Calculated properties

When Mn2FePb [F-43m] is calculated with DFT (PBEsol) (remark: not the ground state), the cell volume is 230.0 Å³ and the number of atoms in the cell is 16. When LaRh2As2 [P4/nmm] is calculated with PET-OMAD-S (machine-learned potential), the cell volume is 182.7 Å³ and the number of atoms in the cell is 10. When K2NiO2 [I4/mmm] is calculated with PET-OMat-S (machine-learned potential), the cell volume (10 atoms) is 205.8 Å³ and the volume per atom is 20.58 Å³. We ran DFT (r2SCAN) on magnesium oxide (MgO) [F-43m] and found that its cell volume (Z = 4) is 94.70 Å³. When TiAuGa [Immm] is calculated with DFT (r2SCAN), the cell volume (12 atoms) is 196.3 Å³. When CuPdSn6 [R-3] is calculated with hybrid DFT (HSE06), the cell volume (hexagonal axes) is 571.7 Å³, the number of formula units Z is 3 and the volume per atom is 23.82 Å³. We ran HSE06+D3(BJ) on Zr2SiAsTe2 [P-4m2] and found that its cell volume (6 atoms) is 126.2 Å³ and its volume per atom is 21.04 Å³. When La4NiPt5Mn2Si8 [Fmm2] is calculated with DFT (PBEsol), the cell volume is 1386 Å³ and the number of atoms in the cell is 80. We ran DFT (PBEsol) on SrAgBi [P6_3/mmc] and found that its cell volume is 175.8 Å³ and its number of formula units Z is 2. We ran PET-OMat-S (machine-learned potential) on WAl2OF5 [I4mm] and found that its cell volume is 348.4 Å³ and its number of formula units Z is 2. When Cd3Hg2STe4 [Cm] is calculated with Stillinger-Weber (force field), the cell volume is 636.6 Å³ and the number of formula units Z is 2. When Na3Sr3AsSb2 [P-62m] is calculated with hybrid DFT (HSE06), the cell volume is 274.0 Å³ and the number of atoms in the cell is 9. When YBi3Te6 [P2_1/m] is calculated with r2SCAN+rVV10, the cell volume is 690.4 Å³ and the number of atoms in the cell is 20. We ran DFT (r2SCAN) on Na2CoFe2O5 [P21] and found that its cell volume is 258.4 Å³ and its number of formula units Z is 2. When Ru2CoPt4Al [P4/mmm] is calculated with DFT (r2SCAN) (remark: not the ground state), the cell volume is 113.8 Å³ and the number of formula units Z is 1. We ran PET-MAD-S 1.6 (machine-learned potential) on KTlCu4Nb2S8 [Pm] and found that its cell volume is 373.8 Å³ and its number of atoms in the cell is 16.